Simulation summary

Formula; Symmetry; Method; Result
InZnAg2; #139; PBEsol; "unit cell volume 138.3 Å³; number of atoms in the cell 8; volume per atom 17.29 Å³"
CdZnAg2Sc4; #12; r2SCAN; "unit cell volume 643.4 Å³; number of atoms in the cell 32"